Calculated properties

## Y4IrTe2S in #10
r2SCAN+rVV10 results
electrons per atom (filled shells, Te 5p): 4.6
band centre from the Fermi level (filled shells, Te 5p): -3.72 eV
electrons per atom (filled shells, S 3p): 4.7
band centre from the Fermi level (filled shells, S 3p): -5.03 eV